Calculated properties

We ran DFT-r2SCAN on ScAuZn3 [Imm2] and found that its principal EFG component Vzz at the Sc site is -2.90 ×10²¹ V/m², its electric field gradient asymmetry η at the scandium nucleus is 0.45, its magnitude of e²qQ/h at the Sc site is 15.4 MHz and its highest ν_NQR(Sc) is 3.24 MHz.

When YNiAs [P63/mmc, hexagonal] is calculated with DFT-r2SCAN, the average volume per atom is 18 A^3/atom.

When Sc5Ru4Pd [P4/mmm, tetragonal] is calculated with DFT-r2SCAN, the ρa(300 K) is 7.6 μΩ cm and the electrical resistivity along the c axis at 300 K is 8.0 μΩ cm.

When ZnPt12O16 [Fm-3, cubic] is calculated with DFT-r2SCAN, the NN Pt–O separation is 1.98 Å and the NN Zn–O separation is 2.27 Å.

When BiAuO3 [Pnma, orthorhombic] is calculated with r2SCAN+rVV10, the hull distance is 40 meV/atom, the cohesive energy Ec is 3.75 eV/atom, the mass per unit volume is 10.43 g/cm³ and the formation energy per atom including spin-orbit coupling is -0.695 eV/atom.

When TbPdTl [P-62m, hexagonal] is calculated with DFT-r2SCAN, the temperature coefficient of resistivity at 300 K is 0.34 % per K, the volume resistivity at 77 K is 12 μΩ cm, the resistivity of a 8 nm nanowire along the most favorable of the three axes at 300 K is 35 μΩ cm, the current-weighted average electron MFP ⟨ℓ⟩ at 300 K is 4.7 nm, the Drude relaxation time at 300 K is 7.2 fs and the κel at 300 K from the Wiedemann–Franz relation is 14 W/(m·K).

We ran r2SCAN+rVV10 on Ag3SbTe3 [R-3, rhombohedral] and found that its principal EFG component Vzz at the Te site is -17.2 ×10²¹ V/m² and its electric field gradient asymmetry η at the tellurium nucleus is 0.23.

We ran DFT-HSE06 on CrNb4C2S4 [P2/m] and found that its calculated energy gap is 0.0 eV.

We ran DFT-r2SCAN on Mg8IrSn2 [Immm, orthorhombic] and found that its average interband dielectric loss factor ε″ over the 800–2500 nm band is 22.

We ran DFT-r2SCAN on Fe3Co5 [Im-3m, cubic] and found that its reflectivity (450 nm) is 51 %, its reflectivity (550 nm) is 51 %, its reflectivity (633 nm) is 51 % and its reflectivity (650 nm) is 51 %.

We ran r2SCAN+rVV10 on Ag2O(110) [Pn-3m] grown on SrTiO3(110) [Pm-3m] and found that its W_sep is 0.978 J/m^2, its shortest interatomic distance across the interface is 2.21 Å and its interfacial dipole energy is -0.325 eV.

When Gd-155 Moessbauer spectrometry of double perovskite Sr2GdSbO6 is calculated with DFT-r2SCAN, the Gd IS (vs. SmPd3 source) is 0.46 mm/s, the Gd Mössbauer quadrupole coupling constant e²qQ is 1.18 mm/s, the principal EFG component Vzz at the Gd site is 2.68 ×10²¹ V/m² and the electric field gradient asymmetry η at the gadolinium nucleus is 0.11.